Simulation summary

We ran DFT (PBEsol) on orthorhombic Al₃NbRu₄ (Cmmm) and found that its conventional cell volume (16 atoms) is 220.2 Å³.
We ran r2SCAN meta-GGA on CaHfN2 (Fd-3m) and found that its conventional cell volume is 828.8 Å³ and its number of atoms in the cell is 64.
When tetragonal NbScSi₄ (I4/mmm) is calculated with DFT (PBE), the conventional cell volume (12 atoms) is 211.1 Å³.
We ran PET-MAD-S 1.6 (machine-learned potential) on orthorhombic AsIn₃P₂ (C222) and found that its conventional cell volume (24 atoms) is 638.3 Å³.
We ran r2SCAN meta-GGA on tetragonal MgSSeSn (P4̄m2) and found that its conventional cell volume is 238.1 Å³ and its number of atoms in the cell is 8.
We ran PET-OMat-S (machine-learned potential) on monoclinic Al₂As₂Cs₂S (C2/m) and found that its conventional cell volume is 427.8 Å³ and its number of atoms in the cell is 14.
We ran PET-OMat-S (machine-learned potential) on rhombohedral BiCdSSe (R3m) and found that its conventional cell volume (hexagonal axes) is 306.6 Å³ and its number of formula units Z is 3.
When orthorhombic Ca₄O₁₀Ti₃ (Pbca) is calculated with r2SCAN meta-GGA, the conventional cell volume (Z = 4) is 792.9 Å³ and the volume per atom is 11.66 Å³.
We ran r2SCAN meta-GGA on trigonal CsInO₇P₂ (P312) and found that its conventional cell volume (11 atoms) is 164.0 Å³.
We ran DFT (PBEsol) on TiTa2Sb (Ama2) and found that its conventional cell volume is 282.8 Å³ and its number of atoms in the cell is 16.
We ran optB88-vdW on trigonal BaS₃Zr (P3m1) and found that its conventional cell volume is 129.7 Å³ and its number of atoms in the cell is 5.
We ran r²SCAN+rVV10 on orthorhombic ClTl (Cmcm) and found that its conventional cell volume (8 atoms) is 234.9 Å³ and its volume per atom is 29.36 Å³.
When Fe2Al2SiTe2 (R-3m) is calculated with r2SCAN meta-GGA, the conventional cell volume (hexagonal axes) is 432.2 Å³ and the number of atoms in the cell is 21.
We ran DFT (PBEsol) on orthorhombic Gd₂GeNi₂Si₅ (Amm2) and found that its conventional cell volume (20 atoms) is 318.1 Å³ and its volume per atom is 15.90 Å³.
When orthorhombic CeCuRbSe₃ (Cmcm) is calculated with r²SCAN+rVV10, the conventional cell volume (24 atoms) is 661.0 Å³.
When cubic AgCu₂Sn (Fm3̄m) is calculated with r2SCAN meta-GGA, the conventional cell volume is 250.6 Å³ and the number of formula units Z is 4.
When monoclinic AlAs₄Ga₃ (Cm) is calculated with DFT-LDA, the conventional cell volume is 357.3 Å³ and the number of atoms in the cell is 16.
We ran DFT (PBEsol) on triclinic GaPSSe₃ (P1) and found that its conventional cell volume (Z = 1) is 147.5 Å³.
When rhombohedral PbS₂Sn (R3̄m) is calculated with PET-MAD-S 1.6 (machine-learned potential), the conventional cell volume (hexagonal axes, Z = 3) is 309.4 Å³ and the volume per atom is 25.78 Å³.
We ran MACE-MPA-0 (machine-learned potential) on ilmenite NiO₃Ti and found that its conventional cell volume (hexagonal axes, Z = 6) is 313.3 Å³.
When SrAg2O2 (I41/amd) is calculated with r2SCAN meta-GGA, the conventional cell volume (20 atoms) is 333.6 Å³.
We ran r2SCAN meta-GGA on rhombohedral Cd₄HgSe₂Te₃ (R3m) and found that its conventional cell volume (hexagonal axes) is 980.8 Å³ and its number of atoms in the cell is 30.
We ran DFT (PBEsol) on orthorhombic NbO₄V (Cmmm) and found that its conventional cell volume (12 atoms) is 129.1 Å³.
When trigonal Cu₃Pd₄Zn₂ (P3̄m1) is calculated with r2SCAN meta-GGA, the conventional cell volume (9 atoms) is 120.3 Å³.
We ran r²SCAN+rVV10 on Ru3As2 (P63/mmc) and found that its conventional cell volume is 144.7 Å³ and its number of atoms in the cell is 10.
When cubic AsGa₄P₃ (P4̄3m) is calculated with PBE+D3(BJ), the conventional cell volume is 170.0 Å³ and the number of atoms in the cell is 8.
We ran DFT (PBEsol) on rhombohedral Al₂AsP (R3m) and found that its conventional cell volume (hexagonal axes) is 519.1 Å³ and its number of formula units Z is 6.
When hexagonal CuLiZn₂ (P6₃/mmc) is calculated with PET-MAD-S 1.6 (machine-learned potential), the conventional cell volume is 115.4 Å³ and the number of atoms in the cell is 8.
When rhombohedral GaInO₃ (R32) is calculated with DFT-LDA, the conventional cell volume (hexagonal axes) is 327.2 Å³ and the number of atoms in the cell is 30.
We ran r2SCAN meta-GGA on tetragonal Ta₄TiW (P4/mmm) and found that its conventional cell volume (Z = 1) is 104.7 Å³.
We ran DFT (PBE) on monoclinic AgAlSSe (Cc) and found that its conventional cell volume (Z = 4) is 374.2 Å³.
When monoclinic F₄H₄NP (C2/m) is calculated with r²SCAN+D4, the conventional cell volume (40 atoms) is 481.6 Å³.